First-principles data

r2SCAN+D3(BJ)-ATM gives Mg2Sc6O (space group Fm-3m) a unit-cell volume of 741.7 Å³ and a number of formula units Z of 4. r2SCAN predicts that La2CuAu3Sn4 (space group P-4m2) has a volume of the conventional unit cell of 238.6 Å³, a number of atoms in the cell of 10 and a volume per atom of 23.86 Å³. r2SCAN gives ThNi2H6 (space group P6/mmm) a cell volume (Z = 1) of 71.73 Å³ and a volume per atom of 7.970 Å³. r2SCAN+D3(BJ) gives bromine(I) chloride (space group Cmcm) (remark: doubtful: it relaxed to a cell whose proportions differ from the given one's by over 8%) a unit cell volume of 231.6 Å³ and a number of formula units Z of 4. HISS predicts that MgHg4Se5 (space group I-4m2) has a volume of the conventional unit cell of 565.1 Å³, a number of formula units Z of 2 and a volume per atom of 28.26 Å³. HSE06+D3(BJ) gives In3Se4 (space group R-3m) a cell volume (hexagonal axes) of 504.9 Å³ and a number of formula units Z of 3. r2SCAN predicts that CdOsF6 (space group R-3) has a cell volume V (hexagonal axes) of 338.3 Å³, a number of formula units Z of 3 and a volume per atom of 14.10 Å³. SevenNet-l3i5 (machine-learned potential) predicts that BaSr5ZrO8 (space group Immm) has a unit cell volume of 554.5 Å³ and a number of atoms in the cell of 30. r2SCAN+rVV10 gives AuBi (space group P4/mmm) a cell volume of 46.49 Å³, a number of atoms in the cell of 2 and a volume per atom of 23.24 Å³. PBEsol predicts that AgInBr2I2 (space group P1) has a unit cell volume (Z = 1) of 225.1 Å³. r2SCAN predicts that HfMoMn (space group Imma) has a cell volume V of 197.9 Å³ and a number of formula units Z of 4. PBEsol predicts that hcp gold (remark: doubtful) has a cell volume (2 atoms) of 34.62 Å³. PBE+D3(BJ) gives BiSbTe4 (space group P-6m2) a volume of the conventional unit cell (6 atoms) of 186.2 Å³. rev-vdW-DF2 gives NbSn3S8 (space group Pm) a unit-cell volume of 271.1 Å³ and a number of formula units Z of 1. LDA gives InGa5As3Sb3 (space group Cm) a unit cell volume of 619.8 Å³, a number of atoms in the cell of 24 and a volume per atom of 25.82 Å³. r2SCAN+D3(BJ)-ATM gives In5GaAs3PSb2 (space group P1) a unit cell volume of 344.3 Å³ and a number of atoms in the cell of 12. r2SCAN predicts that L10 CoPd has a volume of the conventional unit cell (Z = 1) of 26.24 Å³. rVV10 predicts that WReS3Te (space group P21/m) has a cell volume V (12 atoms) of 246.8 Å³. r2SCAN+D4 gives Ta2Sb (space group P4/nmm) a volume of the conventional unit cell (6 atoms) of 127.0 Å³ and a volume per atom of 21.17 Å³. r2SCAN gives Mg2Hg2S3Se (space group R3m) a cell volume V (hexagonal axes) of 603.2 Å³, a number of formula units Z of 3 and a volume per atom of 25.13 Å³. HSE06 predicts that V5Au (space group Cmmm) has a volume of the conventional unit cell (12 atoms) of 164.0 Å³. PBEsol predicts that RbClF6 (space group R-3m) has a cell volume (hexagonal axes) of 388.6 Å³, a number of formula units Z of 3 and a volume per atom of 16.19 Å³. PBE gives Ti2TaOs2Ir (space group P-3m1) a unit cell volume (6 atoms) of 92.40 Å³ and a volume per atom of 15.40 Å³. r2SCAN predicts that aluminium antimonide (space group P42/mnm) has a unit cell volume of 248.5 Å³ and a number of formula units Z of 4.